Simulation summary

crystal; symmetry; functional; energy above the ground-state hull [meV per atom]; atomisation energy per atom [eV per atom]; total DOS at the Fermi energy [per eV per atom]; band value of the electronic specific heat coefficient [mJ/(mol K²)]; crystal density [g/cm^3]; heat of formation with spin-orbit effects included [eV per atom]
ZrPd6Au; P4/mmm; r2SCAN; 1; 4.71; 0.52; 9.84; 12.18; -0.496
Ca2Sc4Bi3O2; I4/mmm, No. 139; r2SCAN; 59; 4.70; 0.33; 8.6; 6.24; -1.693